formula, symmetry, method, result
ZrHfRu, I4mm, DFT-PBEsol, unit cell volume (Z = 2) 109.3 Å³; volume per atom 18.22 Å³
tin monoselenide, Pnnm, DFT-HSE06, unit cell volume 225.7 Å³; number of formula units Z 4
Zr4S5Se2Te, P3m1, r2SCAN+D3(BJ), unit cell volume 291.3 Å³; number of formula units Z 1; volume per atom 24.27 Å³
rubidium rhodium copper phosphide Rb2Rh2Cu4P5, I4/mmm, DFT-r2SCAN, unit cell volume 499.5 Å³; number of atoms in the cell 26
strontium cadmium bismuth antimonide Sr2CdBiSb, Cmc21, DFT-PBEsol, unit cell volume 663.2 Å³; number of atoms in the cell 20
strontium manganese chromium oxide Sr2MnCrO6, P4/mmm, PET-OMat-S (machine-learned potential), unit cell volume (Z = 1) 115.9 Å³
MgScPt2Ga2 intermetallic, P-3m1, DFT-r2SCAN, unit cell volume 99.97 Å³; number of atoms in the cell 6
calcium iridium silicide CaIrSi, Pnma, DFT-r2SCAN, unit cell volume (Z = 4) 213.5 Å³
Hf3TaIn8 intermetallic, I4/mmm, DFT-PBEsol, unit cell volume 533.6 Å³; number of formula units Z 2
InGa2N2As, I-4m2, DFT-PBE, unit cell volume 201.5 Å³; number of atoms in the cell 12; volume per atom 16.80 Å³
fluorite-type PtGa2, Fm-3m, DFT-r2SCAN, unit cell volume 209.2 Å³; number of formula units Z 4
palladium silver copper selenide PdAgCuSe4, Imma, DFT-r2SCAN, unit cell volume (28 atoms) 603.5 Å³
zinc aluminate spinel, Fd-3m, optB88-vdW, unit cell volume (56 atoms) 548.5 Å³
magnesium platinum silicide MgPt5Si, P4/mmm, DFT-r2SCAN, unit cell volume (Z = 1) 107.6 Å³
ScTaO4, Pc, DFT (LDA), unit cell volume 124.8 Å³; number of atoms in the cell 12
VW2Ge3Si3, Cm, DFT-PBEsol, unit cell volume (Z = 2) 250.0 Å³